Computed values

Q: What does mBEEF give for IrCuZn4Si2 (P-6m2)?
A: The volume of the conventional unit cell (8 atoms) is 114.1 Å³.

Task: estimate the r2SCAN+rVV10 result for CaCu5As3 (Cmcm).
Answer: volume of the conventional unit cell 572.4 Å³ and number of formula units Z 4

Task: estimate the r2SCAN+rVV10 result for CsNaVSe3 (Cmcm).
Answer: volume of the conventional unit cell 696.0 Å³ and number of formula units Z 4

Task: estimate the DFT (r2SCAN) result for La4Ru3Cu (Pmm2).
Answer: volume of the conventional unit cell 191.1 Å³ and number of formula units Z 1

Task: estimate the DFT (r2SCAN) result for SnSi9Ge2 (Fmm2).
Answer: volume of the conventional unit cell 1093 Å³, number of formula units Z 4 and volume per atom 22.77 Å³

Q: What does PET-OMat-S (machine-learned potential) give for VPtTe4 (P-3m1)?
A: The volume of the conventional unit cell (6 atoms) is 159.2 Å³.

Q: What does DFT-PBEsol give for Hf8NiCo3 (P4/mmm)?
A: The volume of the conventional unit cell is 204.4 Å³ and the number of atoms in the cell is 12.

Task: estimate the PBE+D3 result for indium (In) (Cmce).
Answer: volume of the conventional unit cell (8 atoms) 238.0 Å³

Q: What does DFT-PBE give for cubic perovskite BaNbO3?
A: The volume of the conventional unit cell is 70.26 Å³ and the number of formula units Z is 1.

Q: What does r2SCAN+D3(BJ) give for 2H-tin disulfide?
A: The volume of the conventional unit cell (3 atoms) is 68.63 Å³.

Q: What does DFT-PBEsol give for Y2AgGa (P4/mmm)?
A: The volume of the conventional unit cell is 89.77 Å³ and the number of formula units Z is 1.

Task: estimate the r2SCAN+rVV10 result for CrNbO4 (Cmmm).
Answer: volume of the conventional unit cell (Z = 2) 129.0 Å³

Q: What does HSEsol give for Gd3AlC (Pm-3m)?
A: The volume of the conventional unit cell is 118.7 Å³ and the number of formula units Z is 1.

Q: What does HSE06+D3 give for BS (P-3m1)?
A: The volume of the conventional unit cell (4 atoms) is 55.83 Å³ and the volume per atom is 13.96 Å³.

Task: estimate the BEEF-vdW result for Lu2NS (R3m).
Answer: volume of the conventional unit cell (hexagonal axes) 201.3 Å³ and number of formula units Z 3

Task: estimate the r2SCANh result for ScInPbI6 (P312).
Answer: volume of the conventional unit cell 399.1 Å³ and number of formula units Z 1